## Rb3SbF6 (R3, No. 146), +2% biaxial (0001) strain at constant perpendicular cell length
r2SCAN results
remark: doubtful
harmonic mean of the directional hole effective masses: 6.753 mₑ

## hexagonal strontium nickelate (P6_3/mmc, No. 194), uniaxial [1-100] strain of +3%
HISS results
remark: doubtful
harmonic mean of the directional hole effective masses: 1.899 mₑ